DFT-r2SCAN predicts that rhombohedral Mg3NbGa3 (R-3m) has a unit cell volume (hexagonal axes, 21 atoms) of 408.0 Å³ and a volume per atom of 19.43 Å³.
LAK gives cubic LaTi2Al20 (Fd-3m) a cell volume of 3165 Å³ and a number of atoms in the cell of 184.
r²SCAN+D4 predicts that monoclinic YCuTe2 (P2_1/m) has a unit cell volume of 220.8 Å³ and a number of atoms in the cell of 8.
DFT-r2SCAN gives Ba2Mn2Ni8Be5SiAs4 (I4/mmm) a cell volume of 636.2 Å³ and a number of formula units Z of 2.